DFT results

DFT-r2SCAN run on Al4SnS7 (#31) finished: conventional cell volume (24 atoms) = 572.6 Å³
SevenNet-0+D3(BJ) (machine-learned potential) run on ordered Hf0.5Ti0.5O2 (#47) finished: conventional cell volume = 138.7 Å³, number of atoms in the cell = 12
DFT-r2SCAN run on Nb2ReO3 (#123) finished: conventional cell volume = 72.54 Å³, number of atoms in the cell = 6, volume per atom = 12.09 Å³
PET-OMAD-S (machine-learned potential) run on TaWMo2Ge4Si4 (#44) finished: conventional cell volume = 344.2 Å³, number of atoms in the cell = 24